Simulation summary

Li<sub>4</sub>SrCa<sub>5</sub> [#166] was studied in PBE+D3, where its unit cell volume (hexagonal axes) equals 989.7 Å³ and its number of formula units Z equals 3. Ta<sub>2</sub>Pt<sub>2</sub>AlIn [#115] was studied in HSE, where its unit cell volume equals 114.5 Å³, its number of formula units Z equals 1 and its volume per atom equals 19.08 Å³. BaCd [#221] was studied in GGA-PBE, where its unit cell volume equals 76.36 Å³ and its number of atoms in the cell equals 2. Within GGA-PBEsol, Sr<sub>2</sub>CdO<sub>3</sub> [#164] is found to have a unit cell volume (6 atoms) of 92.04 Å³. CsLiGa<sub>2</sub>Te<sub>2</sub>S<sub>2</sub> [#12] was studied in r2SCAN+rVV10, where its unit cell volume equals 935.4 Å³ and its number of atoms in the cell equals 32. SrCa<sub>2</sub>BN<sub>3</sub> [#123] was studied in r²SCAN, where its unit cell volume (7 atoms) equals 110.7 Å³. Within vdW-DF, ilmenite CdSnO<sub>3</sub> [#148] is found to have a unit cell volume (hexagonal axes) of 428.5 Å³ and a number of formula units Z of 6. Within LDA, α-GaF<sub>3</sub> is found to have a unit cell volume (hexagonal axes, 24 atoms) of 253.8 Å³. tungstenite (WS<sub>2</sub>) [#194] was studied in LDA, where its unit cell volume (Z = 2) equals 102.8 Å³ and its volume per atom equals 17.14 Å³. Within GGA-PBEsol, BaCaS<sub>2</sub> [#166] is found to have a unit cell volume (hexagonal axes, 12 atoms) of 321.6 Å³. SnSi [P1] was studied in MACE-MPA-0 (machine-learned potential) (remark: doubtful), where its unit cell volume equals 198.5 Å³ and its number of formula units Z equals 4. CdHg<sub>4</sub>SSe<sub>4</sub> [#44] was studied in GGA-PBE, where its unit cell volume equals 596.3 Å³ and its number of atoms in the cell equals 20. PrPt<sub>3</sub>P [#129] was studied in r²SCAN, where its unit cell volume equals 182.3 Å³, its number of atoms in the cell equals 10 and its volume per atom equals 18.23 Å³. MgCd<sub>2</sub>Zn<sub>3</sub>Te<sub>6</sub> [#25] was studied in PET-OMAD-S+D3(BJ) (machine-learned potential), where its unit cell volume (Z = 1) equals 356.6 Å³. BaAg<sub>2</sub>SiSe<sub>4</sub> [#23] was studied in HSE, where its unit cell volume equals 425.5 Å³ and its number of formula units Z equals 2. LiZnAs [#186] was studied in MS-B86bl, where its unit cell volume (6 atoms) equals 101.5 Å³. Within r2SCAN+rVV10, Ba<sub>3</sub>Mg<sub>2</sub>Bi<sub>4</sub> [#12] is found to have a unit cell volume (18 atoms) of 647.5 Å³. Within r²SCAN, Ni<sub>4</sub>CuGe [#12] is found to have a unit cell volume (Z = 2) of 132.0 Å³. Cs<sub>2</sub>AgBiI<sub>2</sub>Br<sub>4</sub> [#139] was studied in r²SCAN, where its unit cell volume equals 784.7 Å³ and its number of formula units Z equals 2. Within r²SCAN, LiMgN<sub>2</sub> [#194] is found to have a unit cell volume of 70.64 Å³ and a number of atoms in the cell of 8. Within r²SCAN, CaLu<sub>2</sub>ZrO<sub>6</sub> [#146] is found to have a unit cell volume (hexagonal axes, Z = 3) of 410.8 Å³ and a volume per atom of 13.69 Å³. Y<sub>4</sub>SeS<sub>7</sub> [#1] was studied in r2SCAN+D3(BJ)-ATM, where its unit cell volume equals 277.7 Å³ and its number of formula units Z equals 1. SrSn<sub>2</sub>Sb<sub>2</sub> [#166] was studied in r²SCAN, where its unit cell volume (hexagonal axes) equals 492.4 Å³ and its number of formula units Z equals 3. Mo<sub>2</sub>S<sub>3</sub> [#11] was studied in GGA-PBEsol, where its unit cell volume equals 159.3 Å³ and its number of formula units Z equals 2. Fe<sub>2</sub>PdAl<sub>3</sub> [#123] was studied in r²SCAN, where its unit cell volume (Z = 1) equals 77.28 Å³ and its volume per atom equals 12.88 Å³. Zn2Sn2P2BiSb [P1] was studied in GGA-PBEsol, where its unit cell volume (Z = 1) equals 214.8 Å³. Within HSE, Li<sub>3</sub>SbSe<sub>2</sub>Te<sub>2</sub> [#35] is found to have a unit cell volume (Z = 2) of 570.1 Å³ and a volume per atom of 35.63 Å³. Within r²SCAN, B<sub>3</sub>PAsSb [#8] is found to have a unit cell volume of 171.6 Å³ and a number of atoms in the cell of 12. Al5P3AsSb [R3m] was studied in r²SCAN, where its unit cell volume (hexagonal axes) equals 678.8 Å³ and its number of formula units Z equals 3. Within AM05, Y<sub>2</sub>RuSi<sub>2</sub> [#127] is found to have a unit cell volume of 185.4 Å³, a number of formula units Z of 2 and a volume per atom of 18.54 Å³. NaBaLaWO<sub>6</sub> [#216] was studied in vdW-DF2, where its unit cell volume equals 668.5 Å³ and its number of atoms in the cell equals 40. ScY<sub>2</sub>AlO<sub>6</sub> [#146] was studied in MACE-MPA-0 (machine-learned potential), where its unit cell volume (hexagonal axes, 30 atoms) equals 372.4 Å³ and its volume per atom equals 12.41 Å³.